{"formula": "CrCd4In7Sn4As16", "sg": "I-4", "xc": "r²SCANh", "mass density [g/cm^3]": 5.56, "ΔE vs. competing phases [meV atom⁻¹]": 41}
{"formula": "Al26.7Ge6Ca5.2B2O60.2 glass", "xc": "r²SCAN+rVV10", "remark": "a learned potential made the glass", "ρ [g/cm^3]": 3.294, "Young's modulus [GPa]": 115.841, "mean cationic coordination number ⟨CN⟩": 4.610, "mean bond length [Å]": 1.882, "formation energy per atom (E_form) [eV/atom]": -2.954}
{"formula": "V12CuGe3", "sg": "Pmmm", "xc": "DFT-r2SCAN", "mass density [g/cm^3]": 6.97, "ΔE vs. competing phases [meV atom⁻¹]": 22, "cohesive energy Ec [eV/atom]": 4.75, "density of states at the Fermi level [per eV per atom]": 1.07}
{"formula": "TiSi2O6", "sg": "C2/c", "xc": "DFT-r2SCAN", "mass density [g/cm^3]": 2.64, "ΔE vs. competing phases [meV atom⁻¹]": 51, "cohesive energy Ec [eV/atom]": 6.52}
{"formula": "Ba2CuBi", "sg": "Fm-3m", "xc": "r²SCAN+rVV10", "mass density [g/cm^3]": 6.43, "cohesive energy Ec [eV/atom]": 3.38}
{"formula": "BaVN2", "sg": "Cmce", "xc": "DFT-r2SCAN", "mass density [g/cm^3]": 5.43, "ΔE vs. competing phases [meV atom⁻¹]": 25, "cohesive energy Ec [eV/atom]": 5.35}
{"formula": "PbHg3SSe3", "sg": "P3m1", "xc": "DFT-HSE06", "mass density [g/cm^3]": 7.243, "average distance from each atom to its closest neighbor [Å]": 2.676, "unit-cell edge length a [Å]": 4.341, "c-axis lattice parameter [Å]": 15.14, "avg. NN distance at the Hg site (4 neighbors) [Å]": 2.659}
{"formula": "beta-Nb2N", "sg": "P-31m", "xc": "DFT-PBEsol", "mass density [g/cm^3]": 8.38, "ΔE vs. competing phases [meV atom⁻¹]": -151, "density of states at the Fermi level [per eV per atom]": 0.38, "measured": "Nb2N (hexagonal close-packed, P63/mmc): density = 8.31 g/cm³"}
{"formula": "CdInAlO4", "sg": "P4_122", "xc": "DFT-r2SCAN", "mass density [g/cm^3]": 6.28, "ΔE vs. competing phases [meV atom⁻¹]": 19, "cohesive energy Ec [eV/atom]": 4.81}
{"formula": "Cu3BiTe4", "sg": "I-42m", "xc": "DFT-r2SCAN", "mass density [g/cm^3]": 6.595, "average distance from each atom to its closest neighbor [Å]": 2.609, "unit-cell edge length a [Å]": 6.128, "c-axis lattice parameter [Å]": 12.21, "avg. NN distance at the Te site (3 neighbors) [Å]": 2.564}
{"formula": "LiMgPtCd", "sg": "F-43m", "xc": "r²SCAN+rVV10", "mass density [g/cm^3]": 8.55, "cohesive energy Ec [eV/atom]": 3.27, "density of states at the Fermi level [per eV per atom]": 0.327}
{"formula": "Ni3MnTe4", "sg": "P-3m1", "xc": "DFT-r2SCAN", "mass density [g/cm^3]": 7.64, "cohesive energy Ec [eV/atom]": 3.51, "density of states at the Fermi level [per eV per atom]": 0.384}
{"formula": "amorphous Zr50Te50 oxide", "xc": "r²SCAN+rVV10", "remark": "a learned potential made the glass", "ρ [g/cm^3]": 5.341, "Young's modulus [GPa]": 71.3, "mean cationic coordination number ⟨CN⟩": 5.16, "mean bond length [Å]": 2.066, "formation energy per atom (E_form) [eV/atom]": -2.37}
{"formula": "W2B", "sg": "I4/mcm", "xc": "DFT-r2SCAN", "mass density [g/cm^3]": 17.09, "ΔE vs. competing phases [meV atom⁻¹]": -13, "cohesive energy Ec [eV/atom]": 7.64, "density of states at the Fermi level [per eV per atom]": 0.54, "measured": "density = 17.09 g/cm³"}
{"formula": "Au5Zn4Sn", "sg": "P4/mmm", "xc": "DFT-r2SCAN", "mass density [g/cm^3]": 13.5}
{"formula": "Ag2SbGaTe4", "sg": "C2", "xc": "DFT-r2SCAN", "mass density [g/cm^3]": 5.607, "average distance from each atom to its closest neighbor [Å]": 2.729}
{"formula": "germanium-arsenic-selenium glass (26 at.% Ge, 36 at.% As and 38 at.% Se)", "xc": "r²SCAN+rVV10", "remark": "a learned potential made the glass", "ρ [g/cm^3]": 4.574, "Young's modulus [GPa]": 24.844, "⟨CN⟩": 2.877, "mean bond length [Å]": 2.443, "formation energy per atom (E_form) [eV/atom]": -0.052}
{"formula": "non-crystalline iron-boron (84 at.% Fe and 16 at.% B)", "xc": "DFT-r2SCAN", "remark": "a learned potential made the glass", "ρ [g/cm^3]": 7.41}
{"formula": "SrGaAlTeSe3", "sg": "Aem2", "xc": "DFT-r2SCAN", "mass density [g/cm^3]": 4.506, "average distance from each atom to its closest neighbor [Å]": 2.563, "unit-cell edge length a [Å]": 6.357, "lattice constant b [Å]": 11.19, "c-axis lattice parameter [Å]": 11.37, "avg. NN distance at the Ga site (4 neighbors) [Å]": 2.485}
{"formula": "Tl4RhRu3O14", "sg": "Pmma", "xc": "DFT-r2SCAN", "mass density [g/cm^3]": 9.04, "ΔE vs. competing phases [meV atom⁻¹]": -15, "cohesive energy Ec [eV/atom]": 4.31, "density of states at the Fermi level [per eV per atom]": 0.29}
{"formula": "Laves phase CsBi2", "sg": "Fd-3m", "xc": "r²SCAN+rVV10", "mass density [g/cm^3]": 8.05, "ΔE vs. competing phases [meV atom⁻¹]": -42, "cohesive energy Ec [eV/atom]": 2.36, "density of states at the Fermi level [per eV per atom]": 0.43}
{"formula": "FeHfNS2", "sg": "P3m1", "xc": "r²SCAN+rVV10", "mass density [g/cm^3]": 6.33, "ΔE vs. competing phases [meV atom⁻¹]": 84, "cohesive energy Ec [eV/atom]": 5.73, "density of states at the Fermi level [per eV per atom]": 0.13}
{"formula": "HZO glass (Hf:Zr = 62:38)", "xc": "r²SCAN+rVV10", "remark": "a learned potential made the glass", "ρ [g/cm^3]": 7.87}
{"formula": "Zr17.2Hf14.2La6.9O38.9N22.8 glass", "xc": "r²SCAN+rVV10", "remark": "a learned potential made the glass", "ρ [g/cm^3]": 7.254, "Young's modulus [GPa]": 128.383, "mean cationic coordination number ⟨CN⟩": 6.052, "mean bond length [Å]": 2.214, "formation energy per atom (E_form) [eV/atom]": -2.924}